{"compound": "CaPdO3", "space_group": "Cmcm, No. 63", "method": "first-order quasi-harmonic phonons in HSE06 (with r2SCAN's k-mesh correction)", "V(300 K) from first-order QHA with HSE06 [Å³ per atom]": 11.25, "HSE06 share of the thermal expansion from γ > 0 modes offset by γ < 0 modes at 300 K [%]": 0.00}
{"compound": "FrRaNbSe4", "space_group": "P21/m, No. 11", "method": "r2SCAN+rVV10", "unsigned quadrupole coupling constant (QCC) of Nb [MHz]": 25.6, "highest ν_NQR(Nb) [MHz]": 4.22}
{"compound": "SrPt5Ge2", "space_group": "Immm", "method": "r2SCAN", "bandwidth of hyperbolic dispersion [eV]": 0.00, "absorptive part ε2 of the interband dielectric function averaged from 800 to 2500 nm": 37}
{"compound": "Y2Cl3 (yttrium sesquichloride)", "space_group": "C2/m, No. 12", "method": "r2SCAN with spin–orbit coupling", "remark": "The undoped crystal's own electrons and holes change the coefficient by 10 μV/K or more up to 10¹⁸ per cm³ at 600 K and up to 10²⁰ at 900 K, and the second set's often at heavier doping and lower temperature too. Those values, of which some even have their sign reversed, hang on the gap, and on giving electrons and holes the same relaxation time. r2SCAN usually makes a gap too narrow. HSE06 gives these bands a gap of 1.22 eV", "relaxation-time-normalized electrical conductivity of the undoped crystal at 600 K [×10¹⁸ per Ω m s]": 0.0034, "relaxation-time-normalized electrical conductivity of the undoped crystal at 900 K [×10¹⁸ per Ω m s]": 0.075}
{"compound": "RbCr4O8", "space_group": "I4/m, No. 87", "method": "r2SCAN+U", "ΔEf [eV per atom]": -2.2}
{"compound": "YAlCO", "space_group": "P63mc, No. 186", "system": "(11-20) facet, 6.9 Å film", "method": "r2SCAN", "surface energy σ [J/m²]": 1.7}
{"compound": "CeH2CP2O6", "space_group": "C2/m, No. 12", "method": "r2SCAN+U", "C 2p orbital occupancy per atom": 3.6, "centroid of the occupied C 2p PDOS (E_VBM = 0) [eV]": -3.82, "P 3p orbital occupancy per atom": 1.2, "centroid of the occupied P 3p PDOS (E_VBM = 0) [eV]": -4.74, "O 2p orbital occupancy per atom": 4.9, "centroid of the occupied O 2p PDOS (E_VBM = 0) [eV]": -2.39}
{"compound": "amorphous Si87Zn13 oxide", "method": "r2SCAN with HSE06's shift", "remark": "a learned potential made the glass", "calculated optical band gap (Tauc) [eV]": 5.698, "index of refraction (n) for 633 nm light": 1.499}
{"compound": "AgNi2VS4", "space_group": "P-42m, No. 111", "method": "r2SCAN", "total magnetic moment per atom [Bohr magnetons per atom]": 0.2}
{"compound": "(Nb2O5)0.37(Al2O3)0.35(La2O3)0.28 glass", "method": "r2SCAN+rVV10", "remark": "a learned potential made the glass", "vibrational specific heat (harmonic, T = 100 K) [J g⁻¹ K⁻¹]": 0.191, "vibrational specific heat (harmonic, T = 150 K) [J g⁻¹ K⁻¹]": 0.287, "vibrational specific heat (harmonic, T = 200 K) [J g⁻¹ K⁻¹]": 0.363, "vibrational specific heat (harmonic, T = 250 K) [J g⁻¹ K⁻¹]": 0.421, "vibrational specific heat (harmonic, T = 300 K) [J g⁻¹ K⁻¹]": 0.465, "vibrational specific heat (harmonic, T = 400 K) [J g⁻¹ K⁻¹]": 0.523}
{"compound": "BaCuF5", "space_group": "Immm, No. 71", "method": "r2SCAN", "average Bader volume of Ba [Å3]": 22.9, "average Bader volume of Cu [Å3]": 7.6, "average Bader volume of F [Å3]": 13.1}
{"compound": "tetragonal MnF2 (110)/tetragonal SnO2 (110) junction", "method": "r2SCAN+rVV10", "ideal work of separation [J/m²]": 2.06, "closest atomic contact across the interface [Å]": 2.04, "interface dipole potential [eV]": -0.334}
{"compound": "MgTiIrZn", "space_group": "F-43m, No. 216", "method": "PBEsol", "remark": "without LO-TO splitting", "highest phonon wavenumber at q = 0 (without LO–TO splitting) [cm-1]": 316}
{"compound": "H interstitial at the Ti(0001)/4H-SiC(0001) interface", "system": "3.05×10¹⁴ per cm²", "method": "r2SCAN", "remark": "the contact is strongly strained; an idealized interface; this method failed its lab check on Si and Ge", "energy difference between an interstitial deep in the 4H-SiC layer and the main interface site, E_interstitial − E_interface [eV]": 3.56, "energy at an interstitial site in the interface with respect to the main interfacial site [eV]": 0.00, "energy of the interstitial configuration in the interior of titanium, measured from the primary interface site [eV]": 0.12}
{"compound": "Zr6C2O3N", "space_group": "C2/m", "system": "(001) surface, ending in half a plane of O over 3 Zr", "method": "r2SCAN", "work function Φ [eV]": 4.3}
{"compound": "ScNbCo2Sb2", "space_group": "Pmn21, No. 31", "method": "r2SCAN", "Froehlich coupling parameter of the electron polaron": 0.466, "electron polaron stabilization energy [meV]": 17, "effective mass of the electron polaron [m_0]": 1.6, "Fröhlich α (holes)": 0.470, "hole polaron binding energy [meV]": 17, "hole-polaron mass m_pol [m_0]": 1.3}